Simulation summary

monoclinic Ba4AgI2Br (space group P2/m, #10) | r2SCAN+rVV10 | states at Fermi level with spin-orbit coupling 0.51 per eV per atom
rhombohedral GeSe (space group R-3m, #166), hole transport | HSE06 + SOC | Seebeck coefficient at 300 K (doping 1e+18 per cm³) 96 μV/K | Seebeck coefficient at 300 K (doping 1e+19 per cm³) 253 μV/K | Seebeck coefficient at 300 K (doping 1e+20 per cm³) 78 μV/K
hexagonal Zr2InN(0001) contact on trigonal GeO2(10-10) | r2SCAN+rVV10 with HSE06 band edges (remark: this method failed a lab check: a barrier's change between two metals on one substrate) | electron barrier 1.33 eV | hole barrier 4.10 eV
monoclinic Hf4CuGe4 (space group C2/m, #12) | r2SCAN | reflectance (450 nm) 47 % | reflectance (550 nm) 48 % | reflectance (633 nm) 49 % | reflectance (650 nm) 50 %
MoO3-II (space group P21/m) | r2SCAN+rVV10 | mean Bader basin volume (Mo) 9.2 Å³ | mean Bader basin volume (O) 13.4 Å³
hexagonal SrNi4B (space group P6/mmm, #191) | r2SCAN | colour CIELAB (L*) 79 | colour CIELAB (a*) 0.00 | colour CIELAB (b*) 3 | colour CIELAB (C*) 3
hexagonal ordered Sc2CTe0.5S0.5 (space group P-6m2, #187) | r2SCAN | states at Fermi level with spin-orbit coupling 0.18 per eV per atom
orthorhombic OsB2 (space group Pmmn) | r2SCAN | rms displacement along one axis at 0 K (Os) 0.025 Å | rms displacement along one axis at 0 K (B) 0.052 Å